KUS3 (Pnma, no. 62)
functional: r2SCAN with independent particles and HSE06's gap
high-frequency dielectric constant ε_∞ in the independent-particle approximation: 5.46
maximum theoretical power conversion efficiency (PCE) of a solar absorber layer 30 nm thick: 4.0 %
optical absorption coefficient α at 589 nm: 0.00 per μm